First-principles data

Pt6Sc2YCa3 [No. 5]
functional: DFT (PBEsol)
volume of the conventional unit cell (24 atoms): 491.8 Å³

Al3In2N4Sb [No. 160]
functional: DFT-LDA
volume of the conventional unit cell (hexagonal axes): 451.0 Å³
number of formula units Z: 3